First-principles data

When K2MgF4 (I4/mmm) is measured, the density is 2.88 g/cm³ (pycnometry). We ran r2SCAN on layered perovskite K$_2$MgF$_4$ and found that its density is 2.88 g/cm³, its energy above competing phases is -3 meV/atom and its cohesive energy is 4.39 eV/atom.
When GaBP$_2$ (P$\bar{4}$m2) (under biaxial strain of +3% in the (001) plane) is calculated with SevenNet-l3i5 (machine-learned potential), the volume is 15.5 Å³/atom.